{"formula": "Hf4Fe2In3Sn2", "sg": "P2/m, #10", "xc": "DFT (r2SCAN)", "Fermi-level DOS projected onto Hf 5d orbitals (per eV per Hf atom)": 0.38, "Fermi-level DOS projected onto Fe 3d orbitals (per eV per Fe atom)": 0.40, "Fermi-level DOS projected onto In 5s orbitals (per eV per In atom)": 0.032, "Fermi-level DOS projected onto In 5p orbitals (per eV per In atom)": 0.17, "Fermi-level DOS projected onto Sn 5s orbitals (per eV per Sn atom)": 0.054, "Fermi-level DOS projected onto Sn 5p orbitals (per eV per Sn atom)": 0.20}